Calculated properties

Within PET-OMat-S+D3(BJ) (machine-learned potential), Cd4AsSe2I (I-42m) is found to have a unit-cell volume (16 atoms) of 495.3 Å³.

LiCd2AlTe4 (I-42m) was studied in AM05, where its cell volume V equals 513.5 Å³, its number of atoms in the cell equals 16 and its volume per atom equals 32.10 Å³.

tetragonal Fe13Co3 (P4/mmm) was studied in r2SCAN meta-GGA, where its cell volume (16 atoms) equals 184.0 Å³.

Within LAK, Pb5S2SeTe2 (I4mm) is found to have a unit cell volume of 670.8 Å³, a number of formula units Z of 2 and a volume per atom of 33.54 Å³.

Within OFR2, PtIr3Al4 (Im-3m) is found to have a unit cell volume (Z = 2) of 217.8 Å³.

GeSiO4 (P21) was studied in MACE-MPA-0+D3(BJ) (machine-learned potential), where its cell volume V equals 174.1 Å³ and its number of formula units Z equals 2.

Within r2SCAN+D3(BJ), hexagonal Xe (xenon) (P6_3/mmc) is found to have a volume of the unit cell of 122.4 Å³ and a number of atoms in the cell of 2.

tetragonal V2WGe2 (P4/mbm) was studied in DFT (PBEsol), where its volume of the conventional unit cell equals 140.7 Å³ and its number of formula units Z equals 2.

Within r2SCAN meta-GGA, orthorhombic GeSiO3 (Amm2) is found to have a unit-cell volume of 114.9 Å³, a number of atoms in the cell of 10 and a volume per atom of 11.49 Å³.

monoclinic Ba2Ni2Cd (C2/c) was studied in DFT (PBE), where its volume of the unit cell equals 526.6 Å³ and its number of atoms in the cell equals 20.

Within rigid-ion Morse (force field), orthorhombic ordered Ba0.5Sr0.5Zr0.5Ti0.5O3 (Pmmm) is found to have a cell volume (10 atoms) of 134.9 Å³ and a volume per atom of 13.49 Å³.

trigonal SnC9Si6 (P3m1) was studied in GFN1-xTB (tight binding), where its unit cell volume equals 173.1 Å³ and its number of atoms in the cell equals 16.

orthorhombic Sc2S3 (scandium(III) sulfide) (Fddd) was studied in DFT (PBEsol), where its cell volume V equals 1642 Å³ and its number of atoms in the cell equals 80.

Within MS-PBEl, trigonal Mo2IrAl9 (P312) is found to have a conventional cell volume of 181.1 Å³, a number of formula units Z of 1 and a volume per atom of 15.09 Å³.

YAl3N4 (C2/m) was studied in MACE-MPA-0 (machine-learned potential), where its cell volume (16 atoms) equals 169.0 Å³.

Within r2SCAN+rVV10, monoclinic Tl3BiI6 (P2_1/c) is found to have a cell volume of 1588 Å³ and a number of formula units Z of 4.

tetragonal Na5Nd4Si4O16F (I-4) was studied in r2SCAN meta-GGA, where its volume of the unit cell (60 atoms) equals 779.4 Å³.

Within PET-OMat-S (machine-learned potential), monoclinic Pd3Ag2Sn (P2/m) is found to have a conventional cell volume of 203.7 Å³ and a number of formula units Z of 2.

MgZnPbSnTe4 (P2/m) was studied in BEEF-vdW, where its volume of the unit cell (8 atoms) equals 244.5 Å³.

tetragonal Ni3Cu3Al2 (P-4m2) was studied in EAM (force field), where its unit cell volume (8 atoms) equals 101.4 Å³.

Within r2SCAN meta-GGA, tetragonal CrGa3 (I4/mmm) (remark: not the ground state) is found to have a unit cell volume (16 atoms) of 237.6 Å³.

wulfenite (lead molybdate) (I4_1/a) was studied in DFT-LDA, where its unit-cell volume equals 334.7 Å³, its number of atoms in the cell equals 24 and its volume per atom equals 13.94 Å³.

Within SG4, monoclinic Pd5Zn (C2/m) is found to have a unit-cell volume of 171.8 Å³, a number of formula units Z of 2 and a volume per atom of 14.31 Å³.

hexagonal Zr2SiC (P6_3/mmc) was studied in PET-OMat-S (machine-learned potential), where its volume of the unit cell (Z = 2) equals 130.2 Å³.